DFT results

With PET-OMat-S (machine-learned potential), we obtain for SnSi3 (P3m1) a unit cell volume of 95.75 Å³ and a number of atoms in the cell of 4.
Calculations on Ni4Al (I4/m, no. 87) with r²SCAN yield a unit cell volume of 109.2 Å³, a number of formula units Z of 2 and a volume per atom of 10.92 Å³.
Calculations on ZnCd2HgS4 (P-42m, no. 111) with LDA yield a unit cell volume (8 atoms) of 182.9 Å³.
Calculations on FrK3I4 (Cmmm, no. 65) with r²SCAN yield a unit cell volume of 788.0 Å³ and a number of formula units Z of 2.